DFT results

r2SCAN predicts that Nb3RhN [No. 63] has a resistivity times mean free path along worst axis of 14.9 ×10⁻¹⁶ Ω m².

r2SCAN gives ScCo5Ga7 [No. 44] a resistivity times mean free path along worst axis of 29.4 ×10⁻¹⁶ Ω m² and a spin polarisation of current of 40 %.